compound, symmetry, functional, result
Ba2Pd3Bi3, Immm, HSE06, unit cell volume (Z = 4) 916.7 Å³; volume per atom 28.65 Å³
TiPt2NiSi4, Pm, PBEsol, unit cell volume 114.8 Å³; number of formula units Z 1
MoTiK2O6, P4/mmm, r2SCAN, unit cell volume (10 atoms) 120.7 Å³
delafossite RhCuO2, -, PET-MAD-S 1.6 (machine-learned potential), "unit cell volume (hexagonal axes, 12 atoms) 140.5 Å³"
MgCa3LiB3N6, R-3m, PBEsol, unit cell volume (hexagonal axes) 495.5 Å³; number of atoms in the cell 42; volume per atom 11.80 Å³
RbPaN2, R-3m, r2SCAN, "unit cell volume (hexagonal axes, Z = 3) 227.0 Å³"
Nb3Se4, P63/m, PBEsol, unit cell volume (Z = 2) 296.0 Å³
IrRuS4, P21/c, r2SCAN, unit cell volume 182.2 Å³; number of formula units Z 2; volume per atom 15.18 Å³
Sc2Sr2O5, C2/m, SevenNet-0 (machine-learned potential), unit cell volume (Z = 2) 274.0 Å³
ScAl4Sb5, I-4, r2SCAN, unit cell volume (Z = 2) 615.5 Å³
Cs2CoF5, Cmmm, HSE06, unit cell volume 353.9 Å³; number of formula units Z 2
Au2K6IBr3, C2, PBEsol, unit cell volume 884.9 Å³; number of formula units Z 2